{"compound": "TlSbF8", "space_group": "P-1, #2", "method": "r²SCAN+rVV10", "V/N [Å³ per atom]": 13.4}